DFT results

We ran HISS on CoNi4Au3 (Cmmm, No. 65) (remark: doubtful: the cell isn't fully relaxed) and found that its cell volume is 230.8 Å³ and its number of formula units Z is 2.
We ran GAM on YNaOS (R-3m) and found that its cell volume (hexagonal axes, 24 atoms) is 447.3 Å³.
When potassium bisulfate (P21/c, No. 14) is calculated with MACE-MPA-0 (machine-learned potential), the cell volume is 436.1 Å³ and the number of formula units Z is 4.
When RuCo3Ni2 (P3m1, No. 156) is calculated with GGA-PBEsol, the cell volume is 66.06 Å³ and the number of formula units Z is 1.
When AuGaI4 (I-4, No. 82) is calculated with r2SCAN+rVV10, the cell volume (Z = 2) is 445.6 Å³.
When CsTbCdSe3 (Cmcm, No. 63) is calculated with vdW-DF-cx, the cell volume (24 atoms) is 735.6 Å³ and the volume per atom is 30.65 Å³.
We ran r2SCAN+rVV10 on Rb2CrMnAs2 (Pccm, No. 49) and found that its cell volume is 312.7 Å³ and its number of atoms in the cell is 12.
When Ta2NbVO10 (Pm, No. 6) is calculated with GGA-PBEsol, the cell volume (Z = 1) is 187.2 Å³ and the volume per atom is 13.37 Å³.